a learned potential, harmonic, on a structure that the potential relaxed and DFT didn't run on monoclinic CaTi2O5 (C2/c, no. 15) finished: upper-to-lower edge frequency ratio of the lowest phonon band gap (machine-learning potential, 1 if no gap) = 1, zero-point energy from a machine-learned potential = 71.5 meV atom⁻¹, MLIP vibrational entropy S_vib at 298 K = 132.8 J/(mol K)
r2SCAN+U run on double perovskite BaYMn2O6 (C2/m, no. 12) finished: energy above the hull (EAH) = 60 meV atom⁻¹, total density of states (TDOS) at EF = 0.12 per eV per atom, Sommerfeld parameter γ from the bare DOS at EF = 2.9 mJ/(mol K²), density = 6.18 g cm⁻³
PBEsol+DMFT run on monoclinic TaRuSi (010) surface (P2_1/m, no. 11), slab thickness = 3.7 Å finished: Sommerfeld coefficient γ = 4.872 mJ/(mol K²)
r²SCAN run on orthorhombic SmPtGe2 (Immm, no. 71) (remark: 4f levels left out) finished: energy above the hull (EAH) = 0.0 meV atom⁻¹, total density of states (TDOS) at EF = 0.28 per eV per atom, Sommerfeld parameter γ from the bare DOS at EF = 2.64 mJ/(mol K²), density = 10.3 g cm⁻³, formation energy E_f calculated with spin–orbit coupling (SOC) = -0.953 eV atom⁻¹
PET-OMAD-S (machine-learned potential) run on ScIn2AlN4 (P2/m) finished: min. optical phonon freq. at Γ (imag. as negative) = 122.1 1/cm, linear CTE α_avg (300 K) = 9.057 ×10⁻⁶ K⁻¹, Gruneisen gamma at 300 K = 1.843, isobaric heat capacity Cp at T = 300 K = 162.96 J/(mol K), absolute entropy at 298.15 K = 159.28 J/(mol K)
PBEsol+DMFT run on triclinic Mg6FeCoC8 (P-1, no. 2) finished: Sommerfeld coefficient γ = 33.74 mJ/(mol K²)
r²SCAN run on orthorhombic Ti5MoIr6 (Immm, no. 71) finished: energy above the hull (EAH) = 0.0 meV atom⁻¹, cohesion energy = 6.87 eV atom⁻¹, total density of states (TDOS) at EF = 0.42 per eV per atom, Sommerfeld parameter γ from the bare DOS at EF = 11.9 mJ/(mol K²), density = 13.91 g cm⁻³, formation energy E_f calculated with spin–orbit coupling (SOC) = -0.885 eV atom⁻¹
r²SCAN run on orthorhombic PdAu6Sn (Amm2, no. 38) finished: energy above the hull (EAH) = 53 meV atom⁻¹, cohesion energy = 3.56 eV atom⁻¹, total density of states (TDOS) at EF = 0.35 per eV per atom, Sommerfeld parameter γ from the bare DOS at EF = 6.56 mJ/(mol K²), density = 16.46 g cm⁻³, formation energy E_f calculated with spin–orbit coupling (SOC) = -0.070 eV atom⁻¹
r²SCAN run on CaSnV2O8 (C2/m) finished: isochoric heat capacity CV at T = 50 K = 35 J/(mol K), isochoric heat capacity CV at T = 100 K = 94 J/(mol K), isochoric heat capacity CV at T = 200 K = 174 J/(mol K), isochoric heat capacity CV at T = 298 K = 218 J/(mol K), isochoric heat capacity CV at T = 600 K = 270 J/(mol K), isochoric heat capacity CV at T = 1000 K = 288 J/(mol K)
r²SCAN run on orthorhombic Y2CoNiSi4 (Amm2, no. 38) finished: energy above the hull (EAH) = 0.0 meV atom⁻¹, cohesion energy = 5.35 eV atom⁻¹, total density of states (TDOS) at EF = 0.39 per eV per atom, Sommerfeld parameter γ from the bare DOS at EF = 7.28 mJ/(mol K²), density = 5.25 g cm⁻³
r²SCAN run on hexagonal Sr2LaSi6 (P6/mmm, no. 191) finished: energy above the hull (EAH) = 62 meV atom⁻¹, cohesion energy = 4.41 eV atom⁻¹, total density of states (TDOS) at EF = 0.53 per eV per atom, Sommerfeld parameter γ from the bare DOS at EF = 11.25 mJ/(mol K²), density = 3.98 g cm⁻³
PBEsol+DMFT run on trigonal TaMoSi2C4 (P3m1, no. 156) finished: Sommerfeld coefficient γ = 7.800 mJ/(mol K²)
r²SCAN run on orthorhombic CsCuScS3 (Cmcm, no. 63) finished: energy above the hull (EAH) = 22 meV atom⁻¹, cohesion energy = 4.33 eV atom⁻¹, total density of states (TDOS) at EF = 0.49 per eV per atom, Sommerfeld parameter γ from the bare DOS at EF = 6.96 mJ/(mol K²), density = 3.82 g cm⁻³
r2SCAN+rVV10 run on rhombohedral Bi8Se9 (R-3m, no. 166) finished: isochoric heat capacity CV at T = 50 K = 235 J/(mol K), isochoric heat capacity CV at T = 100 K = 355 J/(mol K), isochoric heat capacity CV at T = 200 K = 405 J/(mol K), isochoric heat capacity CV at T = 298 K = 415 J/(mol K), isochoric heat capacity CV at T = 600 K = 422 J/(mol K), isochoric heat capacity CV at T = 1000 K = 423 J/(mol K)
r2SCAN+rVV10 run on rhombohedral PbZr4S8 (R-3m, no. 166) finished: energy above the hull (EAH) = 39 meV atom⁻¹, cohesion energy = 5.60 eV atom⁻¹, total density of states (TDOS) at EF = 0.40 per eV per atom, Sommerfeld parameter γ from the bare DOS at EF = 12.2 mJ/(mol K²), density = 4.30 g cm⁻³, formation energy E_f calculated with spin–orbit coupling (SOC) = -1.608 eV atom⁻¹
r²SCAN run on tetragonal Ta2NiRu5B2 (P4/mbm, no. 127) finished: energy above the hull (EAH) = 21 meV atom⁻¹, cohesion energy = 6.87 eV atom⁻¹, total density of states (TDOS) at EF = 0.44 per eV per atom, Sommerfeld parameter γ from the bare DOS at EF = 10.4 mJ/(mol K²), density = 12.58 g cm⁻³, formation energy E_f calculated with spin–orbit coupling (SOC) = -0.428 eV atom⁻¹
r²SCAN run on tetragonal TaFe9Al2 (P4/mmm, no. 123) finished: energy above the hull (EAH) = 88 meV atom⁻¹, cohesion energy = 4.84 eV atom⁻¹, total density of states (TDOS) at EF = 0.38 per eV per atom, Sommerfeld parameter γ from the bare DOS at EF = 10.8 mJ/(mol K²), density = 8.29 g cm⁻³, formation energy E_f calculated with spin–orbit coupling (SOC) = -0.079 eV atom⁻¹
PBEsol+DMFT run on tetragonal La3Cu2O7 (I4/mmm, no. 139) finished: Sommerfeld coefficient γ = 10.12 mJ/(mol K²)
r²SCAN run on orthorhombic Sr3CuFe2O8 (Pmmm, no. 47) finished: energy above the hull (EAH) = 14 meV atom⁻¹, cohesion energy = 5.13 eV atom⁻¹, total density of states (TDOS) at EF = 0.14 per eV per atom, Sommerfeld parameter γ from the bare DOS at EF = 4.5 mJ/(mol K²), density = 5.61 g cm⁻³
r2SCAN, quasi-harmonic to first order, at constant pressure, with the electrons' part, if any run on tetragonal Lu5Zr3Co16 (P-4m2, no. 115) finished: r2SCAN-calculated heat capacity Cp at 300 K = 588 J/(mol K)
PBEsol+DMFT run on tetragonal TaRhAu (I4mm, no. 107) finished: Sommerfeld coefficient γ = 4.236 mJ/(mol K²)
r²SCAN run on CaPt5B2 (Immm) finished: energy above the hull (EAH) = 102 meV atom⁻¹, cohesion energy = 5.92 eV atom⁻¹, total density of states (TDOS) at EF = 0.29 per eV per atom, Sommerfeld parameter γ from the bare DOS at EF = 5.44 mJ/(mol K²), density = 14.71 g cm⁻³, formation energy E_f calculated with spin–orbit coupling (SOC) = -0.529 eV atom⁻¹
r²SCAN run on trigonal Y2Mg3Au4 (P-3m1, no. 164) finished: energy above the hull (EAH) = 57 meV atom⁻¹, cohesion energy = 3.70 eV atom⁻¹, total density of states (TDOS) at EF = 0.52 per eV per atom, Sommerfeld parameter γ from the bare DOS at EF = 11.16 mJ/(mol K²), density = 9.12 g cm⁻³, formation energy E_f calculated with spin–orbit coupling (SOC) = -0.715 eV atom⁻¹
r²SCAN run on orthorhombic Pt3Ge2 (Pnma, no. 62) finished: lattice vibrational entropy at 50 K = 30.5 J/(mol K), lattice vibrational entropy at 100 K = 82.0 J/(mol K), lattice vibrational entropy at 200 K = 155.5 J/(mol K), lattice vibrational entropy at 298 K = 202.5 J/(mol K), lattice vibrational entropy at 600 K = 288.0 J/(mol K), lattice vibrational entropy at 1000 K = 351.0 J/(mol K)
r²SCAN run on NiIn with Zn substituted for 1 of the 12 Ni atoms finished: relative volume of formation = -7.00 %, heat of formation (ΔH_form) = -0.2120 eV/atom, decomposition energy (compound minus competing phases) = 0.0133 eV/atom
r²SCAN run on MnCoGe (P3m1) finished: energy above the hull (EAH) = 66 meV atom⁻¹, cohesion energy = 4.12 eV atom⁻¹, total density of states (TDOS) at EF = 0.35 per eV per atom, Sommerfeld parameter γ from the bare DOS at EF = 2.49 mJ/(mol K²), density = 8.05 g cm⁻³
r²SCAN run on orthorhombic Y2Au3Al (Fmmm, no. 69) finished: energy above the hull (EAH) = 56 meV atom⁻¹, cohesion energy = 4.53 eV atom⁻¹, total density of states (TDOS) at EF = 0.62 per eV per atom, Sommerfeld parameter γ from the bare DOS at EF = 8.76 mJ/(mol K²), density = 10.38 g cm⁻³, formation energy E_f calculated with spin–orbit coupling (SOC) = -0.882 eV atom⁻¹
r²SCAN run on orthorhombic ScIr2Si (Cmcm, no. 63) finished: energy above the hull (EAH) = 123 meV atom⁻¹, cohesion energy = 6.67 eV atom⁻¹, total density of states (TDOS) at EF = 0.64 per eV per atom, Sommerfeld parameter γ from the bare DOS at EF = 6.08 mJ/(mol K²), density = 12.44 g cm⁻³, formation energy E_f calculated with spin–orbit coupling (SOC) = -0.924 eV atom⁻¹
PBEsol+DMFT run on orthorhombic TiAu3 (Fmmm, no. 69) finished: Sommerfeld coefficient γ = 10.368 mJ/(mol K²)
r²SCAN run on orthorhombic Ba3Zn3Al (Cmcm, no. 63) finished: energy above the hull (EAH) = 23 meV atom⁻¹, cohesion energy = 2.22 eV atom⁻¹, total density of states (TDOS) at EF = 0.51 per eV per atom, Sommerfeld parameter γ from the bare DOS at EF = 8.40 mJ/(mol K²), density = 4.83 g cm⁻³
r²SCAN run on orthorhombic Ta4NbMo3 (Pmmm, no. 47) finished: energy above the hull (EAH) = 23 meV atom⁻¹, cohesion energy = 7.03 eV atom⁻¹, total density of states (TDOS) at EF = 0.92 per eV per atom, Sommerfeld parameter γ from the bare DOS at EF = 17.44 mJ/(mol K²), density = 13.52 g cm⁻³, formation energy E_f calculated with spin–orbit coupling (SOC) = -0.145 eV atom⁻¹
r2SCAN+U run on tetragonal RaYb2Mn2O7 (I4/mmm, no. 139) finished: energy above the hull (EAH) = 87 meV atom⁻¹, total density of states (TDOS) at EF = 0.81 per eV per atom, Sommerfeld parameter γ from the bare DOS at EF = 22.8 mJ/(mol K²), density = 8.80 g cm⁻³